At the r2SCAN+rVV10 level, AlN(10-10) with a cubic GeTe(100) overlayer shows a work of separation W$_{sep}$ of 1.10 J/m^2, a shortest interatomic distance across the interface of 2.01 Å and an interfacial dipole of 0.687 eV.
According to r2SCAN, trigonal BaY$_{2}$Se$_{3}$ (space group No. 164) has a cell volume per atom of 27.2 Å^3/atom.
At the r2SCAN level, rhombohedral Th$_{2}$Fe$_{7}$ (space group No. 166) shows a largest local moment of 2.72 μ_B, a J$_{s}$ of 1.26 T and a magnetic energy difference ΔE = E$_{other}$ − E$_{FM}$ (lowest-energy other order) of 71 meV per magnetic atom. As measured, Th2Fe7 (Ce2Ni7 type, P63/mmc) has a saturation moment per atom of 1.07 μB (0 K).
At the r2SCAN level, monoclinic Pt$_{4}$AgB (space group No. 15) shows a bare plasma frequency ω$_{pl}$ of 4.44 eV, a Fermi velocity v$_{F}$ (rms) of 5.55 ×10⁵ m/s, a bulk resistivity × electron mean free path of 14.6 ×10⁻¹⁶ Ω m², a smallest intraband plasma frequency of 3.96 eV, a plasma frequency along the direction where it is highest of 4.78 eV and a ρ$_{0λ}$ along the best axis of 13.1 ×10⁻¹⁶ Ω m².